First-principles data

Q: What does HSE06 with spin–orbit coupling give for n-type conduction in BiTeS [C2/m, #12]?
A: The Seebeck coefficient S at T = 300 K and doping concentration 1e+18 cm⁻³ is -56 uV/K, the Seebeck coefficient S at T = 300 K and doping concentration 1e+19 cm⁻³ is -68 uV/K, the Seebeck coefficient S at T = 300 K and doping concentration 1e+20 cm⁻³ is -107 uV/K and the Seebeck coefficient S at T = 300 K and doping concentration 1e+21 cm⁻³ is -12 uV/K.

Q: What does r²SCAN with spin–orbit coupling give for n-type conduction in Ta2CrB2 [P4/mbm, #127] (remark: The undoped crystal's own electrons and holes change the coefficient by 10 μV/K or more up to 10²¹ per cm³ at 300 K, up to 10²¹ at 600 K and up to 10²¹ at 900 K, and the second set's often at heavier doping and lower temperature too. Those values, of which some even have their sign reversed, hang on the overlap, and on giving electrons and holes the same relaxation time. r2SCAN can close a real gap)?
A: The Seebeck coefficient S at T = 300 K and doping concentration 1e+18 cm⁻³ is 5 uV/K, the Seebeck coefficient S at T = 300 K and doping concentration 1e+19 cm⁻³ is 5 uV/K, the Seebeck coefficient S at T = 300 K and doping concentration 1e+20 cm⁻³ is 4 uV/K and the Seebeck coefficient S at T = 300 K and doping concentration 1e+21 cm⁻³ is -7 uV/K.

Task: estimate the HSE06 with spin–orbit coupling result for positive charge carriers (holes) in Ba3Zn3(TeO6)(PO4)2 [P321, #150].
Answer: Seebeck coefficient S at T = 300 K and doping concentration 1e+18 cm⁻³ 708 uV/K, Seebeck coefficient S at T = 300 K and doping concentration 1e+19 cm⁻³ 510 uV/K, Seebeck coefficient S at T = 300 K and doping concentration 1e+20 cm⁻³ 312 uV/K and Seebeck coefficient S at T = 300 K and doping concentration 1e+21 cm⁻³ 119 uV/K

Q: What does r²SCAN with spin–orbit coupling give for n-type conduction in elpasolite Cs2NaYBr6?
A: The Seebeck coefficient S at T = 300 K and doping concentration 1e+18 cm⁻³ is -665 uV/K, the Seebeck coefficient S at T = 300 K and doping concentration 1e+19 cm⁻³ is -467 uV/K, the Seebeck coefficient S at T = 300 K and doping concentration 1e+20 cm⁻³ is -276 uV/K and the Seebeck coefficient S at T = 300 K and doping concentration 1e+21 cm⁻³ is -114 uV/K.

Q: What does HSE06 with spin–orbit coupling give for n-type conduction in AgCuHgGeS4 [I-4, #82]?
A: The Seebeck coefficient S at T = 300 K and doping concentration 1e+18 cm⁻³ is -249 uV/K, the Seebeck coefficient S at T = 300 K and doping concentration 1e+19 cm⁻³ is -93 uV/K and the Seebeck coefficient S at T = 300 K and doping concentration 1e+20 cm⁻³ is -27 uV/K.

Q: What does HSE06 with spin–orbit coupling give for positive charge carriers (holes) in Zr2NiAs2 [P6_3/mmc, #194]?
A: The Seebeck coefficient S at T = 300 K and doping concentration 1e+18 cm⁻³ is -13 uV/K, the Seebeck coefficient S at T = 300 K and doping concentration 1e+19 cm⁻³ is -13 uV/K and the Seebeck coefficient S at T = 300 K and doping concentration 1e+20 cm⁻³ is -12 uV/K.

Task: estimate the HSE06 with spin–orbit coupling result for positive charge carriers (holes) in Ba2GeO2S2 [P2_1/m, #11].
Answer: Seebeck coefficient S at T = 300 K and doping concentration 1e+18 cm⁻³ 626 uV/K, Seebeck coefficient S at T = 300 K and doping concentration 1e+19 cm⁻³ 428 uV/K, Seebeck coefficient S at T = 300 K and doping concentration 1e+20 cm⁻³ 231 uV/K and Seebeck coefficient S at T = 300 K and doping concentration 1e+21 cm⁻³ 51 uV/K

Task: estimate the HSE06 with spin–orbit coupling result for positive charge carriers (holes) in inverse perovskite Sc3InC.
Answer: Seebeck coefficient S at T = 300 K and doping concentration 1e+18 cm⁻³ -32 uV/K, Seebeck coefficient S at T = 300 K and doping concentration 1e+19 cm⁻³ -31 uV/K, Seebeck coefficient S at T = 300 K and doping concentration 1e+20 cm⁻³ -6 uV/K and Seebeck coefficient S at T = 300 K and doping concentration 1e+21 cm⁻³ 38 uV/K